Computed values

| Compound | Space group | Theory | Formation energy [eV per atom] |
|---|---|---|---|
| BaCu2P2 | I4/mmm | optB88-vdW | -0.59 |
| Ga3AlPSb3 | Pmm2 | HSE06 hybrid DFT | -0.30 |
| Ga2Al2BSb5 | R3m | PET-OMAD-S (machine-learned potential) | 0.08 |
| BiV3O6 | P21/c | r2SCAN+U+rVV10 | -2.23 |